compound & symmetry & system & theory & remark & lowest q = 0 optical phonon frequency ν$_{opt}$ (minus sign if imaginary) [1/cm] \\
\hline
V$_{5}$Al & Cmmm & under an applied pressure of 10 GPa & GGA-PBEsol & - & 154.7 \\
GaCl (gallium monochloride) & C2/m & +1.2% shear deformation between [100] and [010] & MACE-MPA-0+D3(BJ) (machine-learned potential) & doubtful: it relaxed to a cell whose proportions differ from the given one's by over 8% & 74.77 \\
Cd$_{2}$SeTe & I-42d & under an applied pressure of 2 GPa & HSE & - & 36.82 \\
Ir$_{3}$In & Pm-3m & lattice fixed to that of Pt$_{3}$In & HSE & - & 79.33 \\
Zr$_{2}$Si (dizirconium silicide) & I4/mcm & - & PET-MAD-S 1.6 (machine-learned potential) & - & 142.8 \\
L21 MnCu$_{2}$Al & - & - & HSE & - & 132.4 \\
RbLiZnF$_{6}$ & P312 & - & GGA-PBEsol & - & 62.42 \\
Ca$_{3}$ZnO$_{4}$ & I4/mmm & - & GGA-PBEsol & - & -131.9 \\
Sr$_{2}$RuGa & R3m & - & rev-vdW-DF2 & - & 74.27 \\
C$_{52}$H$_{46}$O$_{4}$ & P-1 & - & rVV10 & - & 37.34 \\
Cd$_{5}$Zn$_{3}$Se$_{4}$Te$_{4}$ & R3m & - & Stillinger-Weber (force field) & - & 20.91 \\
MgY$_{3}$C & Pm-3m & - & HSE & - & 112.2 \\